r2SCAN, Reuss's bound at 300 K predicts that Ca2Ir2Si2B (space group No. 12) has a Reuss bulk modulus KR at 300 K (r2SCAN) of 95.6 GPa.